Computed values

Calculations on Tl2Ba2Pb2Mg3Ge4S16 (I-42d) with hybrid DFT (HSE06) yield a unit cell volume (Z = 4) of 2987 Å³. Calculations on cubic Ba2SrMoO6 (barium strontium molybdenum oxide) (Fm-3m) with DFT-PBEsol yield a cell volume V of 625.5 Å³ and a number of atoms in the cell of 40. With MACE-MPA-0 (machine-learned potential), we obtain for hexagonal Cs-Rb-K-Bi compound Cs4RbKBi2 (P-6) a volume of the conventional unit cell (24 atoms) of 1359 Å³. With DFT (r2SCAN), we obtain for hexagonal Ni3Sn a cell volume (8 atoms) of 100.6 Å³. Calculations on NaAg2AlF6 (Fm-3m) with DFT (r2SCAN) yield a unit-cell volume of 490.1 Å³, a number of atoms in the cell of 40 and a volume per atom of 12.25 Å³. Calculations on orthorhombic Mg2CdS2Te (Cmc2_1) with hybrid DFT (HSE06) yield a unit cell volume (24 atoms) of 636.6 Å³. With r2SCAN+U, we obtain for Co3P6O20 (C2221) a conventional cell volume of 1629 Å³, a number of formula units Z of 4 and a volume per atom of 14.04 Å³. Calculations on rhombohedral W-Pt-Al compound WPt2Al4 (R-3m) with DFT-PBEsol yield a conventional cell volume (hexagonal axes, 21 atoms) of 326.2 Å³ and a volume per atom of 15.53 Å³. Calculations on monoclinic CdIn2SnSb4 (cadmium indium tin antimonide) (Cm) with DFT-PBEsol yield a cell volume (16 atoms) of 552.1 Å³. With DFT-PBEsol, we obtain for tetragonal Hf2TiGe2 (hafnium titanium germanide) (P4/mbm) a volume of the unit cell (10 atoms) of 175.3 Å³ and a volume per atom of 17.53 Å³. Calculations on Sc2Ir5CoB2 (P4/mbm) with DFT-PBE yield a volume of the conventional unit cell (Z = 2) of 267.8 Å³ and a volume per atom of 13.39 Å³. With DFT-PBEsol, we obtain for Ti2WAl (P4/mmm) a volume of the unit cell (4 atoms) of 63.05 Å³. Calculations on monoclinic Sn5Ge4Si3 (Cm) with HSEsol yield a unit cell volume of 628.1 Å³ and a number of formula units Z of 2. Calculations on trigonal CoCuSbP (P3m1) with SevenNet-0 (machine-learned potential) yield a unit cell volume (Z = 1) of 62.93 Å³. With PET-OMat-S (machine-learned potential), we obtain for tetragonal Sc-Co compound Sc2Co (I4/mcm) a unit-cell volume (12 atoms) of 224.6 Å³. With B1WC, we obtain for cubic Cs2AgInCl6 a cell volume V of 1120 Å³ and a number of formula units Z of 4. With LAK, we obtain for tetragonal BaBe2N2 (barium beryllium nitride) (I4/mcm) a cell volume (20 atoms) of 274.3 Å³ and a volume per atom of 13.72 Å³. Calculations on AgAuSn (R3m) with DFT-PBEsol yield a unit-cell volume (hexagonal axes, Z = 3) of 176.8 Å³ and a volume per atom of 19.65 Å³. Calculations on YSc2Se3Cl3 (P-1) with r2SCAN+rVV10 yield a volume of the conventional unit cell of 465.3 Å³ and a number of atoms in the cell of 18. With DFT (r2SCAN), we obtain for orthorhombic Li4Cu2SbP (Pmn2_1) a volume of the unit cell of 305.4 Å³, a number of formula units Z of 2 and a volume per atom of 19.09 Å³. Calculations on trigonal Sn-Ni-Au-In compound SnNi3Au3In3 (P3m1) with DFT-PBEsol yield a unit cell volume (10 atoms) of 186.9 Å³. Calculations on orthorhombic Nb2WTiSi4 (niobium tungsten titanium silicide) (Pmm2) with BEEF-vdW yield a unit cell volume of 123.7 Å³ and a number of atoms in the cell of 8. With HISS, we obtain for tetragonal Y-Pd-Ga compound Y3Pd2Ga (P4/mmm) a unit cell volume (Z = 1) of 132.7 Å³ and a volume per atom of 22.11 Å³. Calculations on cubic RbNaO (rubidium sodium oxide) (F-43m) with DFT (LDA) yield a unit cell volume (12 atoms) of 230.0 Å³. With PET-OMAD-S (machine-learned potential), we obtain for tetragonal BeSiSb2 (I-42d) a unit cell volume (16 atoms) of 386.1 Å³. With rVV10, we obtain for monoclinic Sn3Cl8 (tin chloride) (P2_1/c) a unit-cell volume (Z = 2) of 603.0 Å³. With DFT (r2SCAN), we obtain for orthorhombic Hf2ZrTiO8 (hafnium zirconium titanium oxide) (Pmmm) a volume of the conventional unit cell (12 atoms) of 144.7 Å³ and a volume per atom of 12.05 Å³. Calculations on hexagonal Pd6InSb (palladium indium antimonide) (P-6m2) with hybrid DFT (HSE06) yield a cell volume V (Z = 1) of 128.0 Å³. Calculations on monoclinic Rb2TeSOF4 (Cm) with DFT-PBEsol yield a unit-cell volume (Z = 2) of 362.6 Å³. With DFT (r2SCAN), we obtain for monoclinic Mn3Am2Sb4S12 (C2/m) a unit cell volume of 925.7 Å³ and a number of formula units Z of 2. Calculations on orthorhombic Ag2GeTe3 (Imm2) with r2SCAN+rVV10 yield a volume of the unit cell of 369.4 Å³, a number of atoms in the cell of 12 and a volume per atom of 30.78 Å³. With BEEF-vdW, we obtain for hexagonal Ni3GeTe2 (P6_3/mmc) a unit cell volume of 231.7 Å³ and a number of formula units Z of 2.